First-principles data

DFT-LDA run on gray selenium, -0.8% biaxial strain parallel to (11-20) finished: calculated band gap = 0.8 eV [experiment: unstrained Se (P3121): band gap = 1.8 eV (298 K)]
r2SCAN+rVV10 run on Rb2Sc6Te9 [P63/mcm] finished: calculated band gap = 0.0 eV
HSE06 hybrid DFT run on Mn2IrRh2PtAl2 [I-4] finished: calculated band gap = 0.0 eV
HSE06 hybrid DFT run on Al2 O10 Rb2 Si3 [Fdd2] finished: calculated band gap = 6.5 eV
HSE06 hybrid DFT run on K5 O4 Sc1 [Pmmn] finished: calculated band gap = 3.6 eV
HSE12s run on Pb4 S1 Se1 Sn4 Te6 [P-1] finished: calculated band gap = 0.5 eV
r2SCAN meta-GGA run on Co1 Ga1 Mn1 [P-3m1] finished: calculated band gap = 0.0 eV
HSE06 hybrid DFT run on Bi2 Rb2 S1 Sc2 [I4/mmm] finished: calculated band gap = 0.0 eV
HSE06 hybrid DFT run on Ca2 K3 S6 U1 [C2/m] finished: calculated band gap = 3.0 eV
r2SCAN meta-GGA run on Mo1 Ru4 Ti5 [P4/mmm] finished: calculated band gap = 0.0 eV
r2SCAN meta-GGA run on Fe4Si7 [P-4c2] finished: calculated band gap = 0.0 eV
N12-SX run on Hf1 Se1 [I41md] finished: calculated band gap = 0.2 eV
HSE06 hybrid DFT run on As1 Cu1 Ir1 O6 [P-31c] finished: calculated band gap = 0.4 eV
DD-r2SCANH with spin-orbit coupling run on delafossite YCuO2 [R-3m] finished: calculated band gap = 4.5 eV [experiment: YCuO2 (phase not stated): optical gap = 3.5 eV]
r2SCAN+rVV10 run on C6H7ClN2O3 [P21/c] finished: calculated band gap = 2.2 eV
HSE06 hybrid DFT run on Mg1 Rh2 Se4 [Fd-3m] finished: calculated band gap = 1.6 eV
WC run on B2 Co3 Sc1 [P6/mmm] finished: calculated band gap = 0.0 eV